Calculated properties

A pair made of a substitutional Zn dopant and a substitutional Se dopant in Si was studied in HSE06, where its spin magnetic moment in the +1 charge state equals 1 μB and its spin magnetic moment in the 0 charge state equals 0 μB.

Within r²SCAN, wurtzite AlAs (remark: signs depend on the cell's orientation) is found to have a SHG coefficient d33 of 26.7 pm/V and a SHG coefficient d31 of -11.1 pm/V.

Mn2RhN [R3m] was studied in r²SCAN, where its Mn–N nearest-neighbor distance equals 2.03 Å and its Mn–Rh nearest-neighbor distance equals 2.64 Å.

La2RuN3 [Immm] (double counting: fixed, bands: r2scan, kelvin: 600) was studied in r²SCAN+DMFT at 600 K with a fixed double counting, paramagnetic, where its DMFT spectral gap in the paramagnetic state equals 0.0 eV, its mass enhancement m*/m from DFT+DMFT equals 1.40, its γ_DMFT per f.u. equals 14.7 mJ/(mol K²), its largest long-lived local moment along one axis in paramagnetic DMFT equals 0.50 μB and its max. local √⟨m_z²⟩ (DMFT) equals 1.66 μB.